r²SCAN+U+rVV10 gives KMgFe$_{2}$Cl$_{8}$ in C2/m a mean Bader charge on potassium atoms of 0.89 e, a mean Bader charge on magnesium atoms of 1.74 e, a mean Bader charge on iron atoms of 1.50 e and a mean Bader charge on chlorine atoms of -0.71 e.
DFT-r2SCAN predicts that Ca$_{6}$RhPd$_{5}$ in Cmmm has a stiffness matrix element C$_{44}$ of 29.4 GPa, a stiffness matrix element C$_{55}$ of 29.2 GPa and a stiffness matrix element C$_{66}$ of 6.5 GPa.
DFT-r2SCAN gives Zr3In7 in C2/m an unscreened intraband plasma energy of 3.68 eV, a minimum unscreened plasma energy over polarizations of 3.23 eV, a lowest plasmon excitation energy of 13.12 eV, a percentage of solar radiation absorbed by an opaque slab of 42 %, a fraction of daylight transmitted by a 10-nm-thick film of 18 % and a width of the hyperbolic frequency range of 0.00 eV.
DFT-r2SCAN gives Fe6Ga2N in P4/mmm a shortest Fe–N distance of 1.92 Å, a distance between nearest iron atoms of 2.49 Å and a shortest Fe–Ga distance of 2.56 Å.
r²SCAN+U predicts that Cs$_{4}$RbPu$_{3}$O$_{12}$ in I4/mmm has an absolute difference between majority- and minority-spin VBM energies of 0.16 eV and a fully spin-polarised energy range at the bottom of the conduction band of 0.08 eV.
r²SCAN+U+rVV10 gives CoSnF$_{7}$ in R$\bar{3}$ a formation energy of -2.40 eV/atom.
DFT-r2SCAN gives a neutral Ge-site vacancy in CrGeO$_{4}$ in I4$_{1}$md (36-atom supercell) a DOS near E$_{F}$ (about ±0.4 eV) of 0.160 states/eV per atom, a spin polarization near the Fermi level of 94.98 %, a total magnetic moment per cell of 8 Bohr magnetons and a largest on-site spin moment of 1.953 Bohr magnetons.
DFT-r2SCAN predicts that Cs$_{2}$LiCrH$_{6}$ in P$\bar{3}$m1 has a Li NQCC (absolute value) of 0.143 MHz, a highest Li NQR frequency of 0.072 MHz, a principal EFG component V$_{zz}$ at the Cr site of -0.82 ×10²¹ V/m², a Cr-site field-gradient asymmetry parameter of 0.00, a Cr NQCC (absolute value) of 2.97 MHz and a highest Cr NQR frequency of 1.49 MHz.
DFT-r2SCAN predicts that KSrBiTeO$_{6}$ in P$\bar{1}$ has a modulus of elasticity in shear of 55 GPa and a Young modulus of 143 GPa.
DFT-r2SCAN gives a neutral Zn vacancy in La2EuZnO5 in I4/mcm a change in net magnetic moment per vacancy of -2 Bohr magnetons.
DFT-HSE06 gives KCd2Cl5 in Cmcm a computed E$_{g}$ (direct) of 4.30 eV and a computed E$_{g}$ (with SOC) of 4.17 eV.
r²SCAN+rVV10 predicts that CaMg2Sb2 in P-3m1 has a formation energy of -0.88 eV/atom.